compound	space group	theory	remark	result
Al$_{2}$LaLuO$_{6}$	P4/mmm	SevenNet-l3i5+D3(BJ) (machine-learned potential)	-	volume of the unit cell 103.0 Å³; number of formula units Z 1; volume per atom 10.30 Å³
BaHgO$_{2}$	Pnnm	HSEsol	-	cell volume 162.9 Å³; number of formula units Z 2; volume per atom 20.36 Å³
Se$_{4}$TaZr	P2/m	r²SCAN+rVV10	-	unit cell volume 141.9 Å³; number of formula units Z 1
ZrSc3Fe2Pd2	I4mm	PET-OMat-S (machine-learned potential)	-	unit cell volume (Z = 2) 268.4 Å³
AsAu$_{2}$La$_{2}$Sn	P$\bar{6}$m2	PET-MAD-S 1.6 (machine-learned potential)	-	cell volume V 152.3 Å³; number of atoms in the cell 6
MnTa$_{2}$V$_{2}$W	P4mm	HISS	-	volume of the unit cell 88.11 Å³; number of atoms in the cell 6
BCoHO$_{9}$P$_{2}$Pb	P$\bar{1}$	r²SCAN+U	-	unit cell volume 339.9 Å³; number of atoms in the cell 30
PbCdTe2	R3m	MACE-MPA-0+D3(BJ) (machine-learned potential)	doubtful: it relaxed to a cell whose proportions differ from the given one's by over 8%	unit cell volume (hexagonal axes) 441.9 Å³; number of atoms in the cell 12
Ba2Sc2(B2O5)(BO3)2	C2/c	r2SCAN meta-GGA	-	unit cell volume (Z = 4) 937.1 Å³
ordered AlTe$_{0.25}$Se$_{0.5}$S$_{0.25}$	P3m1	PBE+D3(BJ)	-	cell volume (8 atoms) 201.0 Å³
H$_{8}$LaOs	I$\bar{4}$m2	DFT (PBEsol)	-	conventional cell volume (20 atoms) 148.4 Å³; volume per atom 7.420 Å³
As$_{2}$Cd	I4$_{1}$22	OFR2	-	volume of the conventional unit cell (Z = 4) 297.5 Å³